First-principles data

At the r²SCAN level, Y<sub>6</sub>ZnGa<sub>2</sub> (space group No. 71) shows a ⟨q<sub>Bader</sub>⟩(Y) of 1.10 e, a ⟨q<sub>Bader</sub>⟩(Zn) of -2.36 e and a ⟨q<sub>Bader</sub>⟩(Ga) of -2.12 e.
According to r²SCAN, ErCo3P2 (space group Pmmn) has a ⟨q<sub>Bader</sub>⟩(Er) of 1.64 e, a ⟨q<sub>Bader</sub>⟩(Co) of 0.00 e and a ⟨q<sub>Bader</sub>⟩(P) of -0.82 e.